Calculated properties

triclinic CuRuF6 (#2) by r2SCAN+U -> computed band-gap energy 0.62 eV
monoclinic Rb2SrGeCl6 (#14) by r2SCAN+rVV10 -> hole effective mass mh* at 11° from the (001) normal 1.5 m₀, valence-band hole effective mass at an angle of 11° to a 1.7 m₀, mh* along b 1.8 m₀
triclinic Lu4Zr3O12 (#1), Zr(Lu) defect, 1a site at x = 0.09, y = 0.55, z = 0.25, growth conditions giving the lowest defect formation energy by r2SCAN with HSE06 band edges (remark: further charges may be stable) -> defect formation energy at the valence band maximum (q = +1) -4.47 eV, defect formation energy at the valence band maximum (q = 0) 0.53 eV
monoclinic AgSnO(PO4) (#15), calculated at 600 K by DFT (r2SCAN) -> cubic-to-harmonic force ratio in percent at classical thermal displacements 20, four-phonon percentage of the total scattering rate of heat-carrying phonons 31, percentage contribution of tunneling to thermal conductivity 37
YAlGeO5 (Pbam) by DFT (r2SCAN) -> per-atom electron population of the occupied Ge(4p) states 1.0, barycentre of the filled part of the Ge 4p band referenced to the valence band edge Ev -4.43 eV, per-atom electron population of the occupied O(2p) states 5.0, barycentre of the filled part of the O 2p band referenced to the valence band edge Ev -2.34 eV
DyAgTe2 (P-421m) by r2SCAN+rVV10 -> centroid of the Ag-projected phonon DOS 68 cm-1, centroid of the Dy-projected phonon DOS 93 cm-1, centroid of the Te-projected phonon DOS 106 cm-1
rhombohedral La6Rh2PtN (#146) by DFT (r2SCAN) -> wavelength of the dip in R(λ) 440 nm, reflectance at the dip 40 %
monoclinic Hf5S (#12) by DFT (r2SCAN) -> lowest Γ-point phonon frequency excluding acoustic modes (imaginary reported as negative) -140.6 cm-1